First-principles data

ScAl3O6 (R-3) by DFT (PBEsol) => conventional cell volume (hexagonal axes) 303.3 Å³, number of formula units Z 3, volume per atom 10.11 Å³